Computed values

Compound & Symmetry & Theory & Result \\
\hline
Hf2Co2In & Immm & r2SCAN & elastic constant C11 211 GPa; elastic constant C12 107 GPa; elastic constant C13 117 GPa; elastic constant C22 231 GPa; elastic constant C23 90.6 GPa; elastic constant C33 201 GPa \\
PdCrTe4 & C2/m & r²SCAN+rVV10 & elastic constant C44 12.2 GPa; elastic constant C55 12.9 GPa; elastic constant C66 27.3 GPa; elastic constant C15 -4.4 GPa; elastic constant C25 -8.0 GPa; elastic constant C35 -10.6 GPa \\
NaV2O5 & Pmn21 & r²SCAN+U & elastic constant C44 27.9 GPa; elastic constant C55 70.7 GPa; elastic constant C66 29.7 GPa \\
SbNS & P21/c & r²SCAN+rVV10 & elastic constant C44 8.8 GPa; elastic constant C55 8.8 GPa; elastic constant C66 8.6 GPa; elastic constant C15 -3.9 GPa; elastic constant C25 -6.5 GPa; elastic constant C35 -6.2 GPa \\
Sc3TiO6 & P-1 & r²SCAN+U & elastic constant C45 -4.9 GPa; elastic constant C46 -8.8 GPa; elastic constant C56 -8.8 GPa \\
LuPd2Sn & Fm-3m & r2SCAN & elastic constant C11 156 GPa; elastic constant C12 114 GPa; elastic constant C44 43.7 GPa \\
TiNb & P21/m & r2SCAN & elastic constant C46 -4.8 GPa \\
manganese(III) arsenate (MnAsO4) & P21/c & r²SCAN+U & elastic constant C46 5.1 GPa \\
Na3Ga(HPO4)(PO4)(OH) & C2/m & r2SCAN & elastic constant C11 117 GPa; elastic constant C12 40.4 GPa; elastic constant C13 49.3 GPa; elastic constant C22 129 GPa; elastic constant C23 40.9 GPa; elastic constant C33 83.8 GPa \\
Sc3Te4 & C2/m & r²SCAN+rVV10 & elastic constant C44 33.1 GPa; elastic constant C55 33.1 GPa; elastic constant C66 31.0 GPa; elastic constant C15 -5.6 GPa; elastic constant C25 5.3 GPa; elastic constant C35 10.0 GPa \\
Fe2C2N3H3F5 & C2/c & r2SCAN & elastic constant C11 80.0 GPa; elastic constant C12 40.3 GPa; elastic constant C13 49.9 GPa; elastic constant C22 112 GPa; elastic constant C23 46.9 GPa; elastic constant C33 80.8 GPa \\
SrCa8Sb6 & R-3 & r²SCAN+rVV10 & elastic constant C11 63.4 GPa; elastic constant C12 29.5 GPa; elastic constant C13 27.2 GPa; elastic constant C33 31.8 GPa; elastic constant C44 26.8 GPa; elastic constant C14 0.0 GPa \\
Ag2ZnSiTe4 & I-4 & r²SCAN+rVV10 and r²SCAN & elastic constant C16 -0.1 GPa \\
tetragonal lanthanum dicarbide & - & r2SCAN & elastic constant C11 137 GPa; elastic constant C12 84.5 GPa; elastic constant C13 25.3 GPa; elastic constant C33 356 GPa; elastic constant C44 15.3 GPa; elastic constant C66 60.7 GPa \\
KSbSeS & P-1 & r²SCAN+rVV10 & elastic constant C44 9.0 GPa; elastic constant C55 8.2 GPa; elastic constant C66 4.4 GPa; elastic constant C14 -0.2 GPa; elastic constant C15 -0.7 GPa; elastic constant C16 1.9 GPa \\
La2CrIr3P4 & P-4m2 & r2SCAN & elastic constant C11 260 GPa; elastic constant C12 106 GPa; elastic constant C13 107 GPa; elastic constant C33 248 GPa; elastic constant C44 91.2 GPa; elastic constant C66 74.6 GPa \\
ordered Hg0.25Zn0.75S & Pmn21 & r2SCAN & elastic constant C11 112 GPa; elastic constant C12 56.5 GPa; elastic constant C13 45.4 GPa; elastic constant C22 112 GPa; elastic constant C23 45.2 GPa; elastic constant C33 137 GPa \\
Y6In2O & Fm-3m & r2SCAN & elastic constant C11 95.2 GPa; elastic constant C12 50.4 GPa; elastic constant C44 41.1 GPa \\
Y4AlS3 & Cmmm & r2SCAN & elastic constant C44 33.7 GPa; elastic constant C55 86.8 GPa; elastic constant C66 37.3 GPa \\
La6Sb3P2Se & C2/m & r²SCAN+rVV10 & elastic constant C46 -10.3 GPa \\
Sr3TaAs3O & Pnma & r²SCAN+rVV10 & elastic constant C11 101 GPa; elastic constant C12 24.2 GPa; elastic constant C13 19.5 GPa; elastic constant C22 113 GPa; elastic constant C23 32.3 GPa; elastic constant C33 84.6 GPa \\
BaAg2SiSe2S2 & C2 & r²SCAN+rVV10 & elastic constant C44 20.9 GPa; elastic constant C55 16.1 GPa; elastic constant C66 13.6 GPa; elastic constant C15 -12.7 GPa; elastic constant C25 -4.3 GPa; elastic constant C35 -10.4 GPa \\
Fe3CoSi4 & R3 & r2SCAN & elastic constant C15 1.0 GPa \\
Sc5Pt6In & Immm & r2SCAN & elastic constant C11 223 GPa; elastic constant C12 124 GPa; elastic constant C13 102 GPa; elastic constant C22 181 GPa; elastic constant C23 136 GPa; elastic constant C33 203 GPa \\